r2SCAN+rVV10 predicts that rocksalt CsCl (space group No. 225) has an average frequency weighted by the Cs partial VDOS of 55 cm-1 and an average frequency weighted by the Cl partial VDOS of 109 cm-1.

DFT (r2SCAN) gives Si migration by the vacancy mechanism in TiN (space group Fm-3m) (rock-salt, on Ti's site, paired with a vacancy of Ti) (remark: The lowest form has the vacancy as far from the guest as the definition allows, so they may repel, and be kept together only by the definition) an E$_{mig}$ for 3D diffusion of 3.73 eV and a max. E$_{TS}$ over solute jumps of 1.52 eV.

r2SCAN+rVV10 and r2SCAN gives CdMoTeO6 (space group P-421m) (remark: signs depend on the cell's orientation) a piezoelectric strain coefficient d$_{14}$ of -37.1 pC/N and a piezoelectric strain coefficient d$_{36}$ of -5.9 pC/N.

r2SCAN+rVV10 predicts that C$_8$H$_{14}$ (space group No. 14) has an energy above the convex hull of 130 meV per atom, an E$_{coh}$ per atom of 4.37 eV atom⁻¹ and a calculated density of 1.01 g/cm3.